Formula & Space group & Method & Effective mass of holes at an angle of 10° to [10−1] [m_e] & Hole effective mass along [010] [m_e] \\
\hline
lithium thallium iridium fluoride LiTlIrF6 & C2/c & r2SCAN meta-GGA & 9.6 & 27 \\